{"formula": "TiNbV₂O₉I", "sg": "#85", "xc": "r2SCAN+rVV10", "unit-cell volume (28 atoms) [Å³]": 438.2, "volume per atom [Å³]": 15.65}